First-principles data

r²SCAN gives Gd4Na5Si4O16F in I-4 a bulk modulus of 111 GPa. r²SCAN+rVV10 gives V2Sc2C3 in C2/m a bulk modulus of 174 GPa. r²SCAN+rVV10 gives VBi2CsO6 in P-1 a bulk modulus of 33 GPa. r²SCAN+rVV10 gives Ga4BiAs3 in P-43m a bulk modulus of 64 GPa. r²SCAN predicts that La2MnZn3Ge4 in P-4m2 has a bulk modulus of 77 GPa. r²SCAN+rVV10 gives rubidium lead trichloride in Pnma a bulk modulus of 22 GPa. r²SCAN gives Ti6WZn5 in Cmmm a bulk modulus of 130 GPa. r²SCAN predicts that PtPd8Ca2Sr in R-3m has a bulk modulus of 118 GPa.